With DFT-r2SCAN, we obtain for tetragonal spinel Cr2CuO4 a lead of parallel spins over the best other order of -1 meV per magnetic atom.